Calculated properties

According to r2SCANh, Ca$_3$AsBrCl$_2$ [P4/mmm] has a unit cell volume of 196.3 Å³ and a number of formula units Z of 1.
According to SevenNet-0 (machine-learned potential), Sn$_2$GeSiO$_8$ [C2/m] has a unit cell volume of 256.4 Å³ and a number of atoms in the cell of 24.
At the r2SCAN+D3(BJ) level, chalcopyrite MgGeP$_2$ shows a unit cell volume (Z = 4) of 347.7 Å³.
At the r²SCAN level, Sr₂CdWO₆ [P2₁/c] shows a unit cell volume (20 atoms) of 273.2 Å³.